Calculated properties

At the PET-MAD, harmonic (on a structure that the potential relaxed and DFT didn't) level, tetragonal Cd4KAs3 (P4/mmm, #123) (element: K) shows a MLIP ratio of the top to the bottom of the first phonon gap (1 if gapless) of 1, a vibrational zero-point energy calculated with a machine learning force field of 18.8 meV per atom, a vibrational entropy at 298 K from a machine-learning potential of 375.2 J/(mol K), a harmonic phonon heat capacity at 298 K calculated with a machine-learned potential of 194.4 J/(mol K), an average vibrational frequency of K from a machine-learning potential of 71 cm⁻¹ and a MLIP-predicted per-axis RMS thermal displacement of K atoms at 298 K of 0.211 angstrom.